[optPBE-vdW] ordered AlP₀.₅As₀.₂₅Sb₀.₂₅ in P3m1: computed band gap = 0.47 eV
[r²SCAN+rVV10] amorphous Si8Te52S40 (remark: a learned potential made the glass; this method failed its lab check; its conductivities tend to be low): Allen-Feldman thermal conductivity (600 K) = 0.139 W/(m K)
[r2SCAN] γ-TaON: shear modulus = 80 GPa, Young's modulus = 217 GPa
[r²SCAN+rVV10] RbGeAs in R3m: volume = 28.5 Å³ per atom
[r²SCAN+U+rVV10 shifted to the HSE06 gap] VSn₂F₈ in C2/m: refractive index at 589 nm (at 35° from c) = 1.78, refractive index at 589 nm (at 15° from a) = 1.84, refractive index at 589 nm (along b) = 1.85
[HSE06] ordered Ba₁.₅Sr₀.₅N₂Br in P1: volume = 24.1 Å³ per atom
[r2SCAN] Cd2Ge2As3N in C2, (10-1) surface: surface energy = 0.63 J/m²
[r²SCAN with hybrid band edges] Ga₀.₆Al₀.₄O₁.₅ gate dielectric on indium phosphide (remark: a learned potential made the glass; this method failed its lab check): electron barrier = 1.161 eV, hole barrier = 2.893 eV
[r²SCAN+SOC] ordered MgSe₀.₇₅S₀.₂₅ in Pmn2₁, electron carriers: highest power factor over relaxation time (300 K) = 2.0 ×10¹⁰ W/(m K² s), highest power factor over relaxation time (600 K) = 5.4 ×10¹⁰ W/(m K² s), highest power factor over relaxation time (900 K) = 9.8 ×10¹⁰ W/(m K² s)
[r2SCAN] ZnRhCoFe in F-43m: formation energy = -0.22 eV per atom
[r²SCAN+rVV10] Pt₂Ba₆P in C2/m: interband ε2 (3 eV) = 4.6, interband ε2 (5 eV) = 4.7
[r²SCAN+rVV10 shifted to the HSE06 gap] Mg2Ga2Se5 in P-3m1: refractive index at long wavelengths = 2.53, electronic permittivity = 6.38, refractive index at 589 nm = 2.73, birefringence at long wavelengths = 0.132, birefringence at 589 nm = 0.276, onset of direct absorption at 1 per μm = 2.11 eV
[r²SCANh] AlB2-type MnB₂: Debye temperature = 910 K; vs measured: Debye temperature = 630 K (calorimetric, low temperature, acoustic modes only convention, low-temperature heat capacity)
[r²SCAN+rVV10] Au₃Na₂RbAs₂ in R-3m, T/K = 300: lattice thermal conductivity = 0.62 W/(m K), isotopically pure lattice thermal conductivity = 0.62 W/(m K), lattice thermal conductivity in 100 nm grains = 0.54 W/(m K), lattice thermal diffusivity = 0.37 mm²/s, isochoric heat capacity = 1.68 MJ/(m³ K), heat capacity weighted anharmonic linewidth percent of frequency = 6.2
[r2SCAN] Sc8Zr24C in P4/mmm, no spin: density = 5.60 g/cm³, cohesive energy = 5.34 eV/atom, states at Fermi level = 1.354 per eV per atom
[r2SCAN] Sn₄In₃AgBa₂ in C222, aluminum at the tin position (site 1 of 3), substitution level 1/12: density of states within about 0.4 eV of the Fermi level = 0.299 states/eV per atom
[r2SCAN] CuNi₄Nb in F-43m: nearest neighbours (Ni–Ni) = 2.31 Å, nearest neighbours (Nb–Ni) = 2.72 Å, nearest neighbours (Ni–Cu) = 2.72 Å
[r2SCAN] tetragonal InAgS₂: bulk modulus = 59 GPa; vs measured: bulk modulus = 54.1 GPa (chalcopyrite)
[r²SCAN+rVV10] Y4AgTe2Se in P2/m: bulk modulus = 67 GPa
[r2SCAN] Cu₈Ni₄Sc in I4/mmm: volume = 12.1 Å³ per atom
[r2SCAN] Zr₈CN₂(100) surface in C2/m, Zr-terminated, with Zr₃N beneath: outer atoms move out from slab middle (Zr) = -0.06 Å
[r2SCAN] Pt3B2 in R-3c: density of states within about 0.4 eV of the Fermi level = 0.134 states/eV per atom, shear modulus (Hill average) = 85.48 GPa, Young's modulus (Hill average) = 230.8 GPa, elastic constant C11 = 385.1 GPa, elastic constant C12 = 230.0 GPa, elastic constant C13 = 216.5 GPa
[r2SCAN] Al₃PtPd₂Zr₃ in P-62m: plasma frequency = 2.91 eV, rms Fermi velocity = 4.55 ×10⁵ m/s, resistivity times mean free path = 27.1 ×10⁻¹⁶ Ω m², lowest plasma frequency = 0.97 eV, highest plasma frequency = 4.85 eV, resistivity times mean free path along best axis = 9.88 ×10⁻¹⁶ Ω m²
[r²SCAN+U] CeLiFr₂I₆ in Fm-3m: energy above hull = 0.0 meV/atom, density = 4.91 g/cm³